* dibarium germanate (Fddd): r2SCAN+rVV10 hole mass (harmonic mean over directions) 2.006 m_e
* Ni3YGe3 (P4/nmm): r2SCAN meta-GGA density 7.67 g/cm³, energy above competing phases 75 meV/atom, cohesive energy 4.76 eV/atom, states at Fermi level 0.49 per eV per atom
* Heusler InCu2Lu: r2SCAN meta-GGA phonon-limited resistivity at 300 K 14.0 μΩ cm
* ordered Sc3GeSe1.5S0.5 (C2/m): r2SCAN meta-GGA permittivity at 633 nm (ε1) 4.7, permittivity at 633 nm (ε2) 12
* Cs2Hg3Sn2S8 (P-1): r2SCAN meta-GGA r2SCAN gap without the coupling 2.04 eV
* CuAu-ordered GaSb0.5As0.5, (100) surface, outermost layer GaSb, subsurface GaAs, from the bulk band edges: r2SCAN+rVV10 surface electron affinity 4.50 eV
* LiGaSTe (Cc): DFT (PBEsol) volume 24.1 Å³/atom
* IrCaGeSi2 (I4mm): r2SCAN meta-GGA width of hyperbolic range 0.00 eV, mean interband ε2 from 800 to 2500 nm 43
* ZrHf3N (Pm-3m): DFT-LDA formation energy -0.91 eV/atom
* Al2CaGe2O8 (P-3), at 300 K: r2SCAN meta-GGA frequency below which heat is carried in 100 nm grains (50%) 86 cm-1, frequency below which heat is carried in 100 nm grains (90%) 265 cm-1
* Sn2Ni4Y3 (C2/m): r2SCAN meta-GGA absorption of a small sphere in water (400 to 700 nm) 21 μm²/μm³, absorption of a small sphere in water (700 to 1350 nm) 6.4 μm²/μm³
* Sn3Pt2PdYLa2 (Amm2): r2SCAN meta-GGA permittivity at 633 nm (ε1) -2.0, permittivity at 633 nm (ε2) 21